Simulation summary

Compound, Space group, System, Theory, Result, experiment
α-Si3N4, P31c, -, r2SCAN, unit cell dimension a 7.752 Å; cell length c 5.619 Å; ρ 3.186 g cm⁻³; mean NN distance 1.727 Å; shortest center-to-vertex distance in the Si coordination polyhedron 1.720 Å; distance from Si to its farthest first-shell neighbor 1.749 Å, "a = 7.8 Å (α, hexagonal), density 3.2 g/cm³ (α, ceramic, hot pressed)"
RbNa2NpI6, R3, -, r²SCAN+rVV10, calculated direct gap Eg^dir 1.89 eV; calculated Eg^SOC 1.84 eV, -
monoclinic NaSn2, "C2/m, monoclinic", -, r2SCAN, mean Na Bader volume 11.2 Å^3; mean Sn Bader volume 38.7 Å^3, -
tetragonal MgPtAu2, "P4/mmm, tetragonal", -, r2SCAN, bulk modulus K 156 GPa, -
ScRu on Ge(111), -, -, r2SCAN, interfacial energy γ -0.40 J/m², -
BaCa4Si3, P4/mmm, -, r2SCAN, DOS at the Fermi level 0.47 per eV per atom, -
η-Ta2N3, -, -, HSE06 with spin–orbit coupling, intrinsic a-axis conductivity per unit relaxation time (σa/τ) at T = 300 K 110 ×10¹⁸ per Ω m s; intrinsic a-axis conductivity per unit relaxation time (σa/τ) at T = 600 K 110 ×10¹⁸ per Ω m s; intrinsic a-axis conductivity per unit relaxation time (σa/τ) at T = 900 K 110 ×10¹⁸ per Ω m s; undoped electrical conductivity over relaxation time along the b axis at 300 K 340 ×10¹⁸ per Ω m s; undoped electrical conductivity over relaxation time along the b axis at 600 K 340 ×10¹⁸ per Ω m s; undoped electrical conductivity over relaxation time along the b axis at 900 K 330 ×10¹⁸ per Ω m s, -
spinel Yb2MgS4, -, "(110) slab, terminated by YbS1.5 (out of YbS2) over YbMgS2, from the bulk band edges", r2SCAN, valence band maximum below the vacuum level 5.47 eV, -
orthorhombic Lu2Te3 (lutetium sesquitelluride), "Fddd, orthorhombic", -, r²SCAN+rVV10, bulk modulus K 39 GPa, -
tetragonal Rb2LiTeH, "P4/mmm, tetragonal", -, r2SCAN, electron band mass 0.50 m₀, -
monoclinic MgBe2TeO6, "C2/c, monoclinic", -, r2SCAN, mean Mg Bader volume 4.7 Å^3; mean Be Bader volume 1.4 Å^3; mean Te Bader volume 8.7 Å^3; mean O Bader volume 14.2 Å^3, -
orthorhombic La2Se3 (dilanthanum triselenide), "Pnma, orthorhombic", -, r²SCAN+rVV10, energy separation ΔE to the next valence band 0.18 eV, -